{"formula": "NpO3", "sg": "I4/mcm", "xc": "r2SCAN+U", "energy above the ground-state hull [meV per atom]": 0.0, "density ρ [g/cm³]": 6.57}
{"formula": "titanium nitride (001)/bixbyite-type indium oxide (110)", "xc": "r2SCAN+rVV10 with HSE06 band edges", "n-type SBH [eV]": -0.52}
{"formula": "kyawthuite (BiSbO4)", "case": "W-on-Sb substitution", "xc": "HSE06", "charge-state transition level (1+/0) referenced to the VBM [eV]": 3.34, "charge-state transition level (1+/0) under the CBM [eV]": 0.95, "charge-state transition level (0/1−) referenced to the VBM [eV]": 4.07, "charge-state transition level (0/1−) under the CBM [eV]": 0.23, "charge-state transition level (1−/2−) referenced to the VBM [eV]": 4.21, "charge-state transition level (1−/2−) under the CBM [eV]": 0.08}
{"formula": "Ba2GaSbO6", "sg": "Fm-3m", "case": "(210) surface", "xc": "r2SCAN", "surface energy γ [J/m^2]": 1.17}
{"formula": "C16H22Br6F2N2Si", "sg": "P-1", "xc": "rVV10", "average volume per atom [Å3/atom]": 11.7}
{"formula": "Cr3Ir7", "sg": "C2/m", "xc": "r2SCAN", "r.m.s. velocity on the Fermi surface [10⁵ m/s]": 3.46, "ωp,a [eV]": 3.07, "Drude plasma frequency for E ∥ b [eV]": 3.98, "c-axis plasma frequency [eV]": 4.48}
{"formula": "Cu2ZnF8", "sg": "P4/mcc", "xc": "r2SCAN + SOC", "r2SCAN+SOC band gap [eV]": 1.45}
{"formula": "K2LiScP2", "sg": "Ibam", "xc": "r2SCAN+rVV10", "hole effective mass along the a axis [mₑ]": 0.58, "mh* along c [mₑ]": 0.59, "hole effective mass along the b axis [mₑ]": 16}
{"formula": "Mg2Ti3O8", "sg": "P63mc", "case": "electrons", "xc": "HSE06 + SOC", "Seebeck coefficient at 600 K and a carrier concentration of 1e+18 cm⁻³ [μV K⁻¹]": -804, "Seebeck coefficient at 600 K and a carrier concentration of 1e+19 cm⁻³ [μV K⁻¹]": -606, "Seebeck coefficient at 600 K and a carrier concentration of 1e+20 cm⁻³ [μV K⁻¹]": -408, "Seebeck coefficient at 600 K and a carrier concentration of 1e+21 cm⁻³ [μV K⁻¹]": -211}
{"formula": "clinopyroxene ZnSiO3", "sg": "C2/c", "case": "Al-on-Si substitution, in the growth that favours it most", "xc": "r2SCAN with HSE06 band edges", "remark": "further charges may be stable", "E_form at the VBM (q = +1) [eV]": 2.29, "E_form at the VBM (q = 0) [eV]": 1.99, "E_form at the VBM (q = -1) [eV]": 3.65}
{"formula": "BaAl2As2O7", "sg": "R32", "xc": "r2SCAN", "closest Al–O contact distance [Å]": 1.69, "closest As–O contact distance [Å]": 1.78, "closest Ba–O contact distance [Å]": 2.80}
{"formula": "NiNb3S6", "sg": "P6322", "xc": "r2SCAN", "resistivity–mean free path product along the worst axis [×10⁻¹⁶ Ω m²]": 264}